Calculated properties

We ran DD-RSH-CAM on the Ta self-interstitial in trirutile-type magnesium tantalate (remark: further charges may be stable) and found that its (5+/3+) transition level above the valence band is 4.07 eV, its (5+/3+) transition level below the conduction band is 1.49 eV, its (+/0) donor level above the valence band is 4.55 eV and its (+/0) donor level below the conduction band is 1.01 eV.
When Zr2CoSi3 (space group P63/mmc) is calculated with HISS, the mean density of states in a window of roughly ±0.4 eV centred on E<sub>F</sub> is 0.381 states/eV per atom.
We ran r²SCAN+rVV10 shifted to the HSE06 gap on Cs<sub>2</sub>GeTe<sub>4</sub> (space group Pnma) and found that its long-wavelength refractive index is 2.98, its optical dielectric constant is 8.89, its refractive index at 589 nm is 3.15, its birefringence in the long-wavelength limit is 0.357, its 589 nm birefringence is 0.258 and its direct absorption onset at α = 1 μm⁻¹ is 1.05 eV.
When scheelite-type LiBiMo<sub>2</sub>O<sub>8</sub> (space group I-4) is calculated with r²SCAN shifted to the HSE06 gap+SOC, the direct absorption onset at α = 1 μm⁻¹ is 3.74 eV, the calculated offset of the absorption onset above the band gap is 0.49 eV, the direct absorption onset at α = 10 μm⁻¹ is 3.76 eV, the direct absorption coefficient at 589 nm is 0.00 per μm and the ideal solar cell efficiency η (thickness L = 0.5 μm, direct absorption) is 0.4 %.